DFT results

- α-GeSe [Pnma]: HSE06 (remark: of the electrons alone, at long wavelengths) refractive index 3.41, optical anisotropy Δn 0.263 [experiment: refractive index = 4.25 (at 589 nm)]
- BiNbO4 [P-1]: r2SCAN, of the electrons alone, at long wavelengths refractive index 2.400, optical anisotropy Δn 0.118
- orthorhombic LaGaO3 [Pnma]: RPBE (remark: of the electrons alone, at long wavelengths) refractive index 2.25, optical anisotropy Δn 0.0280